Gd-Pd-Ga compound GdPd₂Ga in Pnma; r2SCAN; compression modulus: 115 GPa
CaSb₂F₈ in C2/m, 121Sb Mössbauer resonance; r²SCAN+rVV10; isomeric shift of Sb referred to InSb: -6.86 mm/s; eQV_zz(Sb): 14.25 mm/s; Vzz(Sb): -32.5 ×10²¹ V/m²; EFG asymmetry (Sb): 0.25
Pb₂YSbO₆ in C2/c; r2SCAN; Vzz(Pb): -15.6 ×10²¹ V/m²; EFG asymmetry (Pb): 0.22; Vzz(Y): -2.80 ×10²¹ V/m²; EFG asymmetry (Y): 0.98; Vzz(Sb): 3.48 ×10²¹ V/m²; EFG asymmetry (Sb): 0.27
Ba₃SnSi₃Se in Cc; r²SCAN+rVV10; average volume per atom: 31.5 Å3/atom
Mg6AgIn2 in C2/m; r2SCAN; elastic stiffness constant C44: 21.7 GPa; elastic stiffness constant C55: 16.4 GPa; elastic stiffness constant C66: 23.6 GPa; elastic stiffness constant C15: 5.2 GPa; elastic stiffness constant C25: -3.4 GPa; elastic stiffness constant C35: -2.2 GPa
Ti6CoRh5 in Cmmm; r2SCAN; Drude plasma frequency: 3.47 eV; RMS Fermi velocity: 2.49 ×10⁵ m/s; product of electrical resistivity ρ and carrier mean free path λ: 11.5 ×10⁻¹⁶ Ω m²; smallest intraband plasma frequency: 3.20 eV; maximum plasma frequency: 3.92 eV; best-axis ρλ: 9.76 ×10⁻¹⁶ Ω m²
BaAgSF in P4/nmm, Sr-for-Ag substitution, defect formation energy minimized over growth conditions; r²SCAN with HSE06 band edges (remark: further charges may be stable); ΔEf(q = -1) with the Fermi energy at the VBM: 5.74 eV
AsPO₄ in Cmcm; MACE-MPA-0 (machine-learned potential) (remark: doubtful: it relaxed to a cell whose proportions differ from the given one's by over 8%); formation energy per atom: -1.85 eV atom⁻¹
V2FeRu3 in P4/mmm; r2SCAN; average imaginary part of the interband relative permittivity (800–2500 nm): 41
potassium molybdenum fluoride K₃MoF₆ in Fm-3m; r²SCAN+U; total magnetic moment per atom: 0.30 μB per atom
CdZnNi2F8 in Cmmm; r²SCAN+U; mean Bader charge on cadmium atoms: 1.52 e; mean Bader charge on zinc atoms: 1.53 e; mean Bader charge on nickel atoms: 1.51 e; mean Bader charge on fluorine atoms: -0.76 e
B-type Sc2O3 in C2/m; r2SCAN; hydrostatic pressure coefficient of the energy gap: 7.9 meV/GPa; theoretical V(dE_g/dV): -1.48 eV; theoretical direct-gap volume deformation potential aV: -2.09 eV; K: 188 GPa; vs lab value: Sc2O3 (Ia-3): bulk modulus 154 GPa
Co-Rh-Pt compound CoRhPt in C2/m; r2SCAN; density of states at the Fermi level with spin-orbit coupling: 0.75 per eV per atom; cohesive energy including spin-orbit coupling: 5.07 eV atom⁻¹
Cr-Ni-Ir compound CrNi₂Ir in I-4m2; r2SCAN; density of states at the Fermi level with spin-orbit coupling: 0.82 per eV per atom; cohesive energy including spin-orbit coupling: 4.84 eV atom⁻¹
Sc₂TeS₂ in Immm, at T = 300 K; r²SCAN+rVV10; a-axis lattice thermal conductivity of a single 100 nm grain: 4.7 W/(m K); grain-interior phonon thermal conductivity parallel to b at 100 nm grain size: 5.2 W/(m K); grain-interior phonon thermal conductivity parallel to c at 100 nm grain size: 2.8 W/(m K)
Y-La-Ga compound YLa₂Ga₃ in P4/mmm; r²SCAN+SOC; mean density of states in a window of roughly ±0.2 eV centred on EF: 0.449 states/eV per atom